Computed values

* largely disordered AlHf on a-ZrO<sub>2</sub>, interfacial oxygen 4.5 nm⁻²: r²SCAN with HSE06 band edges (remark: a learned potential made the glass; doubtful) hole barrier height 4.322 eV
* ScYO<sub>3</sub> (P6<sub>3</sub>/mmc, No. 194): r2SCAN r2SCAN band gap without spin-orbit coupling 3.73 eV; vs experiment: ScYO3 (phase not stated): band gap 5.8 eV (film, co-sputtered on Ge)
* Pd<sub>5</sub>Sc<sub>2</sub>Ge (Pbam, No. 55): r2SCAN product of resistivity and electron mean free path along the least favourable axis 23.4 ×10⁻¹⁶ Ω m²
* Cr<sub>3</sub>MnCu<sub>2</sub>O<sub>8</sub> (R-3m, No. 166): r²SCAN+U unscreened plasma frequency 0.45 eV, √⟨v_F²⟩ 0.84 ×10⁵ m/s, λ × ρ<sub>0</sub> 217 ×10⁻¹⁶ Ω m², min. plasma freq. 0.39 eV, ω<sub>p</sub>,max 0.55 eV, resistivity scaling figure of merit ρλ for the best axis 151 ×10⁻¹⁶ Ω m²
* Mg<sub>2</sub>SBr<sub>2</sub> (R-3m, No. 166): r²SCAN+rVV10 shifted to the HSE06 gap ordinary refractive index at 589 nm 2.05, n (E ∥ c, λ = 589 nm) 2.02
* 2H-WSe<sub>2</sub>: r²SCAN+rVV10 CBM effective mass 0.52 m_e
* C17H12Cl2N2O2Pb (P-1): r²SCAN+rVV10 per-atom electron population of the occupied Cl(3p) states 5.3, mean energy of the filled chlorine 3p states measured from the valence band edge -2.07 eV
* C<sub>11</sub>H<sub>16</sub>Cl<sub>3</sub>N<sub>5</sub>Pd (P-1, No. 2), Cl monovacancy, 2i Wyckoff site with reduced coordinates (0.33, 0.46, 0.28): HSE06 (+/0) donor level above the valence band 1.28 eV, (+/0) donor level below the conduction band 2.59 eV, (0/-) acceptor level above the valence band 2.75 eV, (0/-) acceptor level below the conduction band 1.12 eV
* AlBe<sub>6</sub>Sr<sub>4</sub>Si (10-11) surface (P-6m2, No. 187): r²SCAN+rVV10 E<sub>surf</sub> 0.63 J/m2
* SrP (P-62m, No. 189): r2SCAN magnetic moment per atom 0.00 Bohr magnetons per atom
* Cr<sub>2</sub>Ta<sub>5</sub> (C2/m, No. 12): r2SCAN average distance from the Cr site to its 8 nearest neighbors 2.690 angstrom
* Hg<sub>2</sub>Li<sub>2</sub>Te<sub>3</sub> (R-3m, No. 166): optB86b-vdW mean atomic volume 30.5 Å3/atom
* ordered Cs<sub>0.5</sub>Li<sub>0.5</sub>AcO<sub>2</sub> (Cmcm, No. 63): r2SCAN calculated energy band gap 3.49 eV
* chalcopyrite-type LiPN<sub>2</sub>: HSE06 calculated energy band gap 5.14 eV
* AgCsO<sub>2</sub> (C2/c, No. 15), keeping the RbAgO<sub>2</sub> lattice: r²SCAN+D3(BJ) lowest q = 0 optical phonon frequency ν<sub>opt</sub> (minus sign if imaginary) 49.07 cm^-1, average high-frequency dielectric constant 4.090, zero-frequency electronic refractive index (directional average) 2.022
* Cu<sub>2</sub>Ca<sub>3</sub>Ge<sub>2</sub>P<sub>4</sub> (P-3m1, No. 164): r²SCAN+rVV10 shear modulus 20.5 GPa, modulus of elasticity in tension 55.0 GPa, lateral contraction ratio ν 0.34, theoretical density 3.84 g/cm³, bulk modulus B 53.0 GPa, universal anisotropy 8.6
* hexagonal Be<sub>3</sub>N<sub>2</sub>: r²SCAN shifted to the HSE06 gap E<sub>onset</sub> (direct absorption, α = 1/μm) 6.16 eV, calculated absorption onset relative to the band gap 1.52 eV, E<sub>onset</sub> (direct absorption, α = 10/μm) 6.23 eV, optical absorption coefficient for vertical transitions at a wavelength of 589 nm 0.00 per μm, ideal PCE at 0.5 μm absorber thickness (direct transitions only) 0.0 %
* TaFeO<sub>4</sub> (011) surface (P2/c, No. 13), outermost layer O, subsurface Fe, from the bulk band edges: r²SCAN+U conduction band minimum below the vacuum level 4.21 eV
* In(101) on top of Bi<sub>2</sub>Se<sub>3</sub>(0001): r²SCAN+rVV10 shortest interatomic distance across the interface 3.01 angstrom, interface dipole potential -0.75 eV
* In<sub>2</sub>Se<sub>3</sub>(10-10) on top of AgBr(110): r²SCAN+rVV10 work of separation 0.58 J/m2, shortest interatomic distance across the interface 2.52 angstrom, interface dipole potential -0.14 eV
* SnAl<sub>4</sub>Au<sub>3</sub>Ba<sub>2</sub> (P-4m2, No. 115): r2SCAN mean Bader charge on barium atoms 1.24 e, mean Bader charge on gold atoms -2.20 e, mean Bader charge on aluminum atoms 1.28 e, mean Bader charge on tin atoms -0.98 e
* GeS<sub>0.208</sub>Se<sub>1.792</sub> (Fdd2, No. 43), random mixed crystal: r²SCAN+rVV10 mean nearest-neighbor Ge–Se bond distance 2.37 angstrom, mean nearest-neighbor Ge–S bond distance 2.24 angstrom
* CaSr<sub>10</sub> (C2/m, No. 12): r2SCAN magnetic moment on the calcium atom 0.06 μB
* In<sub>3</sub>Y<sub>9</sub>O<sub>2</sub> (P-3m1, No. 164): r2SCAN Y–O nearest-neighbor distance 2.37 angstrom, Y–In nearest-neighbor distance 3.41 angstrom
* Sr<sub>8</sub>Sb<sub>4</sub>OF<sub>2</sub> (I4/mmm, No. 139): HSE06 with independent particles, at long wavelengths zero-frequency IPA birefringence from the HSE06 band structure 0.083, zero-frequency refractive index n(0) from HSE06 bands in the IPA 2.59
* Ru(11-20) contact to 1L-MoSe<sub>2</sub>: r²SCAN+rVV10 unrelaxed work of adhesion 1.68 J/m2, sheet-to-surface distance 2.19 angstrom, contact work function 4.45 eV, ΔE<sub>vac</sub> on adding the sheet 0.154 eV
* MgCa<sub>5</sub>Se<sub>6</sub> (C2/m, No. 12): r²SCAN+rVV10 rms displacement u<sub>rms</sub> of Se along [100] at T = 298 K 0.091 angstrom, b-axis RMS displacement of Se at 298 K 0.090 angstrom, r.m.s. amplitude of thermal vibration of Se along the c-axis at T = 298 K 0.091 angstrom
* ferroelectric TaLiO<sub>3</sub>, Ta on the Li site: r²SCAN with HSE06 band edges (remark: further charges may be stable) emission FWHM at 300 K for hole capture in charge state +3 0.71 eV
* CH<sub>3</sub>O<sub>3</sub>PPb (R-3, No. 148): r²SCAN+rVV10 bulk modulus B 15 GPa
* cubic BaSnO3 (Pm-3m), O vacancy: r²SCAN with HSE06 band edges (remark: further charges may be stable) ZPL (h⁺ capture at q = +1) 2.32 eV, relaxation energy for hole capture in charge state +1 0.78 eV, mean energy of the phonons coupled to hole capture by a centre of charge +1 50 meV, lower bound on the Huang–Rhys factor S for hole capture in charge state +1 15.4, classical barrier for nonradiative hole capture in charge state +1 0.76 eV, free-to-bound emission peak (radiative hole capture, initial q = +1) 1.54 eV
* Zn<sub>4</sub>Sr<sub>3</sub> (001) surface (Immm, No. 71): r2SCAN work function φ 2.44 eV
* PaLi<sub>2</sub>K<sub>2</sub>S<sub>4</sub> (C2/m, No. 12): r2SCAN mean atomic volume 23.8 Å3/atom